## ZrPO₄F (C2/c, No. 15), free carriers (electrons)
r2SCAN + SOC results
Seebeck coefficient at 300 K (doping 1e+18 per cm³): -662 μV/K
Seebeck coefficient at 300 K (doping 1e+19 per cm³): -464 μV/K
Seebeck coefficient at 300 K (doping 1e+20 per cm³): -270 μV/K
Seebeck coefficient at 300 K (doping 1e+21 per cm³): -101 μV/K

## BeMgTe₂ (P-4m2, No. 115), free carriers (electrons)
r2SCAN + SOC results
Seebeck coefficient at 300 K (doping 1e+18 per cm³): -524 μV/K
Seebeck coefficient at 300 K (doping 1e+19 per cm³): -330 μV/K
Seebeck coefficient at 300 K (doping 1e+20 per cm³): -153 μV/K
Seebeck coefficient at 300 K (doping 1e+21 per cm³): -41 μV/K

## MgSc2HfN4 (P2/m), electrons
HSE06 + SOC results
Seebeck coefficient at 300 K (doping 1e+18 per cm³): -384 μV/K
Seebeck coefficient at 300 K (doping 1e+19 per cm³): -196 μV/K
Seebeck coefficient at 300 K (doping 1e+20 per cm³): -62 μV/K

## tetragonal aluminium sulphide, p-type carriers
r2SCAN + SOC results
Seebeck coefficient at 300 K (doping 1e+18 per cm³): 636 μV/K
Seebeck coefficient at 300 K (doping 1e+19 per cm³): 438 μV/K
Seebeck coefficient at 300 K (doping 1e+20 per cm³): 240 μV/K
Seebeck coefficient at 300 K (doping 1e+21 per cm³): 47 μV/K

## TlMgY (P-62m, No. 189), p-type carriers
HSE06 + SOC results
Seebeck coefficient at 300 K (doping 1e+18 per cm³): -26 μV/K
Seebeck coefficient at 300 K (doping 1e+19 per cm³): -26 μV/K
Seebeck coefficient at 300 K (doping 1e+20 per cm³): -22 μV/K
Seebeck coefficient at 300 K (doping 1e+21 per cm³): 23 μV/K

## Ba3P4O13 (P-1), holes
r2SCAN + SOC results
remark: The holes are so heavy that they may hop rather than move in bands, which the calculation assumes
Seebeck coefficient at 300 K (doping 1e+18 per cm³): 725 μV/K
Seebeck coefficient at 300 K (doping 1e+19 per cm³): 526 μV/K
Seebeck coefficient at 300 K (doping 1e+20 per cm³): 327 μV/K
Seebeck coefficient at 300 K (doping 1e+21 per cm³): 119 μV/K

## Li2Ti6O13 (C2/m), holes
HSE06 + SOC results
remark: The holes are so heavy that they may hop rather than move in bands, which the calculation assumes
Seebeck coefficient at 300 K (doping 1e+18 per cm³): 772 μV/K
Seebeck coefficient at 300 K (doping 1e+19 per cm³): 574 μV/K
Seebeck coefficient at 300 K (doping 1e+20 per cm³): 375 μV/K
Seebeck coefficient at 300 K (doping 1e+21 per cm³): 178 μV/K

## stannous tungstate (SnWO₄) (P2₁/c, No. 14), p-type carriers
r2SCAN + SOC results
Seebeck coefficient at 300 K (doping 1e+18 per cm³): 656 μV/K
Seebeck coefficient at 300 K (doping 1e+19 per cm³): 458 μV/K
Seebeck coefficient at 300 K (doping 1e+20 per cm³): 261 μV/K
Seebeck coefficient at 300 K (doping 1e+21 per cm³): 80 μV/K

## Pb(OH)Cl (C2/m), holes
r2SCAN + SOC results
Seebeck coefficient at 300 K (doping 1e+18 per cm³): 608 μV/K
Seebeck coefficient at 300 K (doping 1e+19 per cm³): 410 μV/K
Seebeck coefficient at 300 K (doping 1e+20 per cm³): 215 μV/K
Seebeck coefficient at 300 K (doping 1e+21 per cm³): 58 μV/K

## ZnCd₂O₃ (Imm2, No. 44), free carriers (electrons)
r2SCAN + SOC results
remark: The undoped crystal's own electrons and holes change the coefficient by 10 μV/K or more up to 10¹⁸ per cm³ at 600 K and up to 10¹⁹ at 900 K, and the second set's often at heavier doping and lower temperature too. Those values hang on the gap, and on giving electrons and holes the same relaxation time. r2SCAN usually makes a gap too narrow. HSE06 gives these bands a gap of 1.25 eV
Seebeck coefficient at 300 K (doping 1e+18 per cm³): -170 μV/K
Seebeck coefficient at 300 K (doping 1e+19 per cm³): -63 μV/K
Seebeck coefficient at 300 K (doping 1e+20 per cm³): -25 μV/K

## barium monoxide (BaO) (P6₃/mmc, No. 194), free carriers (electrons)
HSE06 + SOC results
Seebeck coefficient at 300 K (doping 1e+18 per cm³): -383 μV/K
Seebeck coefficient at 300 K (doping 1e+19 per cm³): -195 μV/K
Seebeck coefficient at 300 K (doping 1e+20 per cm³): -72 μV/K
Seebeck coefficient at 300 K (doping 1e+21 per cm³): -33 μV/K

## Hf(SeO3)2 (P21/c), holes
r2SCAN + SOC results
Seebeck coefficient at 300 K (doping 1e+18 per cm³): 688 μV/K
Seebeck coefficient at 300 K (doping 1e+19 per cm³): 491 μV/K
Seebeck coefficient at 300 K (doping 1e+20 per cm³): 301 μV/K
Seebeck coefficient at 300 K (doping 1e+21 per cm³): 150 μV/K

## Li3IrH6 (Pnma), electrons
HSE06 + SOC results
Seebeck coefficient at 300 K (doping 1e+18 per cm³): -476 μV/K
Seebeck coefficient at 300 K (doping 1e+19 per cm³): -280 μV/K
Seebeck coefficient at 300 K (doping 1e+20 per cm³): -108 μV/K
Seebeck coefficient at 300 K (doping 1e+21 per cm³): -27 μV/K

## potassium lutetium sulfide (KLuS₂) (R-3m, No. 166), p-type carriers
r2SCAN + SOC results
Seebeck coefficient at 300 K (doping 1e+18 per cm³): 501 μV/K
Seebeck coefficient at 300 K (doping 1e+19 per cm³): 309 μV/K
Seebeck coefficient at 300 K (doping 1e+20 per cm³): 156 μV/K
Seebeck coefficient at 300 K (doping 1e+21 per cm³): 46 μV/K

## Zn₂YbSb₂ (P-3m1, No. 164), free carriers (electrons)
r2SCAN + SOC results
remark: The undoped crystal's own electrons and holes change the coefficient by 10 μV/K or more up to 10²⁰ per cm³ at 300 K, up to 10²¹ at 600 K and up to 10²¹ at 900 K, and the second set's often at heavier doping and lower temperature too. Those values hang on the overlap, and on giving electrons and holes the same relaxation time. r2SCAN can close a real gap
Seebeck coefficient at 300 K (doping 1e+18 per cm³): -46 μV/K
Seebeck coefficient at 300 K (doping 1e+19 per cm³): -46 μV/K
Seebeck coefficient at 300 K (doping 1e+20 per cm³): -45 μV/K
Seebeck coefficient at 300 K (doping 1e+21 per cm³): -32 μV/K

## zinc orthogermanate (Zn₂GeO₄) (P4₁22, No. 91), p-type carriers
HSE06 + SOC results
Seebeck coefficient at 300 K (doping 1e+18 per cm³): 724 μV/K
Seebeck coefficient at 300 K (doping 1e+19 per cm³): 526 μV/K
Seebeck coefficient at 300 K (doping 1e+20 per cm³): 329 μV/K
Seebeck coefficient at 300 K (doping 1e+21 per cm³): 146 μV/K

## PbBaSi₂O₆ (Cmcm, No. 63), p-type carriers
HSE06 + SOC results
Seebeck coefficient at 300 K (doping 1e+18 per cm³): 729 μV/K
Seebeck coefficient at 300 K (doping 1e+19 per cm³): 531 μV/K
Seebeck coefficient at 300 K (doping 1e+20 per cm³): 333 μV/K
Seebeck coefficient at 300 K (doping 1e+21 per cm³): 145 μV/K

## BiSbF₈ (P2₁/m, No. 11), free carriers (electrons)
HSE06 + SOC results
Seebeck coefficient at 300 K (doping 1e+18 per cm³): -486 μV/K
Seebeck coefficient at 300 K (doping 1e+19 per cm³): -291 μV/K
Seebeck coefficient at 300 K (doping 1e+20 per cm³): -120 μV/K
Seebeck coefficient at 300 K (doping 1e+21 per cm³): -34 μV/K

## GaMg₂AgTe₄ (I-42m, No. 121), p-type carriers
HSE06 + SOC results
Seebeck coefficient at 300 K (doping 1e+18 per cm³): 466 μV/K
Seebeck coefficient at 300 K (doping 1e+19 per cm³): 280 μV/K
Seebeck coefficient at 300 K (doping 1e+20 per cm³): 132 μV/K
Seebeck coefficient at 300 K (doping 1e+21 per cm³): 40 μV/K

## Ag₂CaS₂ (P-3m1, No. 164), p-type carriers
HSE06 + SOC results
Seebeck coefficient at 300 K (doping 1e+18 per cm³): 608 μV/K
Seebeck coefficient at 300 K (doping 1e+19 per cm³): 410 μV/K
Seebeck coefficient at 300 K (doping 1e+20 per cm³): 218 μV/K
Seebeck coefficient at 300 K (doping 1e+21 per cm³): 72 μV/K

## AlYSr₂S₅ (Cmc2₁, No. 36), p-type carriers
r2SCAN + SOC results
Seebeck coefficient at 300 K (doping 1e+18 per cm³): 519 μV/K
Seebeck coefficient at 300 K (doping 1e+19 per cm³): 323 μV/K
Seebeck coefficient at 300 K (doping 1e+20 per cm³): 146 μV/K
Seebeck coefficient at 300 K (doping 1e+21 per cm³): 51 μV/K

## SnCaN₂ (R-3m, No. 166), free carriers (electrons)
HSE06 + SOC results
Seebeck coefficient at 300 K (doping 1e+18 per cm³): -290 μV/K
Seebeck coefficient at 300 K (doping 1e+19 per cm³): -118 μV/K
Seebeck coefficient at 300 K (doping 1e+20 per cm³): -31 μV/K

## ZnSrPF (P4/nmm, No. 129), free carriers (electrons)
r2SCAN + SOC results
Seebeck coefficient at 300 K (doping 1e+18 per cm³): -380 μV/K
Seebeck coefficient at 300 K (doping 1e+19 per cm³): -194 μV/K
Seebeck coefficient at 300 K (doping 1e+20 per cm³): -59 μV/K

## SnHgS (P2₁/m, No. 11), free carriers (electrons)
HSE06 + SOC results
Seebeck coefficient at 300 K (doping 1e+18 per cm³): 47 μV/K
Seebeck coefficient at 300 K (doping 1e+19 per cm³): 45 μV/K
Seebeck coefficient at 300 K (doping 1e+20 per cm³): -6 μV/K
Seebeck coefficient at 300 K (doping 1e+21 per cm³): -35 μV/K